Simulation summary

HSE06 run on Ba3CrSb2O9 (space group P-3m1) finished: largest absolute integrated magnetization in any Cr atomic sphere = 2.69 Bohr magnetons
HSE06 run on Ta3MoS8 (space group Cm) finished: largest absolute integrated magnetization in any Ta atomic sphere = 0.37 Bohr magnetons, largest absolute integrated magnetization in any Mo atomic sphere = 0.12 Bohr magnetons
HSE06 run on NaMn3Br8 (space group C2/m) finished: largest absolute integrated magnetization in any Mn atomic sphere = 4.52 Bohr magnetons
HSE06 run on Sr3LaCo4O12 (space group Pm) finished: largest absolute integrated magnetization in any Co atomic sphere = 0.98 Bohr magnetons, largest absolute integrated magnetization in any O atomic sphere = 0.10 Bohr magnetons